First-principles data

DyCuGe (space group P63mc, hexagonal) was studied in SCAN, where its volume of the unit cell equals 109.3 Å³ and its number of formula units Z equals 2.
Within GGA-PBEsol, Sc2Pt6B (space group Fm-3m, cubic) is found to have a cell volume of 538.5 Å³ and a number of formula units Z of 4.
Sc2GaAlO6 (space group Cm) was studied in r²SCAN, where its unit cell volume equals 219.3 Å³, its number of formula units Z equals 2 and its volume per atom equals 10.97 Å³.
LaZrTi (space group P4/nmm, tetragonal) was studied in r²SCAN, where its volume of the conventional unit cell equals 150.4 Å³, its number of atoms in the cell equals 6 and its volume per atom equals 25.07 Å³.
Within r²SCAN, Be3SiAs2Te2 (space group P-4m2, tetragonal) is found to have a conventional cell volume (Z = 1) of 165.2 Å³.
Tl3IrF7 (space group Cm, monoclinic) was studied in r²SCAN+rVV10, where its conventional cell volume equals 408.5 Å³ and its number of atoms in the cell equals 22.
Within rev-vdW-DF2, Au2PdInSn4 (space group P2/m, monoclinic) is found to have a unit cell volume of 199.3 Å³ and a number of formula units Z of 1.
TiMn2Cd (space group P4/mmm, tetragonal) was studied in GGA-PBEsol (remark: doubtful), where its unit cell volume equals 57.78 Å³ and its number of formula units Z equals 1.
Lu4BiO4Br (space group Cmmm) was studied in r²SCAN, where its volume of the conventional unit cell (Z = 2) equals 361.6 Å³.
Within r²SCAN, Y3As2Te (space group C2/m) is found to have a unit cell volume of 627.6 Å³, a number of atoms in the cell of 24 and a volume per atom of 26.15 Å³.
LaFe2C2 (space group Fmmm, orthorhombic) was studied in HSE, where its unit cell volume equals 243.3 Å³, its number of formula units Z equals 4 and its volume per atom equals 12.16 Å³.
Within PET-OMAD-S (machine-learned potential), Cd3ZnSTe3 (space group R3m, rhombohedral) is found to have a volume of the conventional unit cell (hexagonal axes, 24 atoms) of 723.2 Å³.
Within GGA-PBEsol, Hf4AuCu (space group C2/m, monoclinic) is found to have a cell volume V (Z = 2) of 228.9 Å³.
YGaSc2Al2N6 (space group C2, monoclinic) was studied in PET-OMat-S+D3(BJ) (machine-learned potential), where its volume of the unit cell equals 254.4 Å³ and its number of formula units Z equals 2.
Within GGA-PBE, Te (space group Pm-3m) is found to have a conventional cell volume (1 atom) of 32.72 Å³.
Within PET-MAD-S 1.6 (machine-learned potential), CdInAlO4 (space group R3m, rhombohedral) is found to have a cell volume V (hexagonal axes) of 256.4 Å³, a number of formula units Z of 3 and a volume per atom of 12.21 Å³.
Fr2WOCl5 (space group I4mm) was studied in TM, where its volume of the unit cell (18 atoms) equals 528.0 Å³.
In2B3As2Sb3 (space group Imm2, orthorhombic) was studied in LDA, where its unit-cell volume (Z = 2) equals 430.9 Å³ and its volume per atom equals 21.55 Å³.
ilmenite-type ZnSnO3 was studied in GGA-PBE, where its unit cell volume (hexagonal axes) equals 358.0 Å³, its number of atoms in the cell equals 30 and its volume per atom equals 11.93 Å³.
Within HSE, Pb2FeTaO6 (space group I4/m) (remark: not the ground state) is found to have a unit-cell volume (20 atoms) of 254.6 Å³ and a volume per atom of 12.73 Å³.
2H-LiNbS2 (space group P63/mmc) was studied in SevenNet-0 (machine-learned potential), where its unit cell volume equals 128.2 Å³ and its number of formula units Z equals 2.
Be2Mg2SeTe3 (space group R3m, rhombohedral) was studied in GGA-PBEsol, where its volume of the unit cell (hexagonal axes) equals 616.7 Å³ and its number of formula units Z equals 3.
Ca3NbO6 (space group P21/c, monoclinic) was studied in r²SCAN, where its conventional cell volume equals 265.2 Å³, its number of atoms in the cell equals 20 and its volume per atom equals 13.26 Å³.
Al3InTe4 (space group Pm-3m, cubic) was studied in HSE, where its unit cell volume equals 207.8 Å³, its number of formula units Z equals 1 and its volume per atom equals 25.98 Å³.
PbGe5C2 (space group P3m1, trigonal) was studied in vdW-DF, where its unit cell volume (16 atoms) equals 337.9 Å³.
Cd4S3Se (space group Amm2, orthorhombic) was studied in GGA-PBE, where its unit cell volume (16 atoms) equals 430.6 Å³.
TaOBr3 (space group P21/m, monoclinic) was studied in GGA-PBEsol, where its unit cell volume equals 673.4 Å³ and its number of formula units Z equals 4.
Within GGA-PBE, Er2CoC4 (space group Ibam, orthorhombic) is found to have a volume of the unit cell (Z = 4) of 353.1 Å³.
Hf2Mo3C5 (space group R-3m, rhombohedral) was studied in GGA-PBEsol, where its unit cell volume (hexagonal axes, Z = 3) equals 326.0 Å³.
Within MACE-MPA-0 (machine-learned potential), ferroelectric LiNbO3 (space group R3c, rhombohedral) is found to have a volume of the unit cell (hexagonal axes) of 335.5 Å³ and a number of atoms in the cell of 30.
Within PET-MAD-S 1.6 (machine-learned potential), Ga2AlBP4 (space group Pm, monoclinic) is found to have a unit cell volume (Z = 1) of 144.1 Å³.
BaPbAlNbO6 (space group F-43m) was studied in r²SCAN, where its cell volume (Z = 4) equals 495.2 Å³.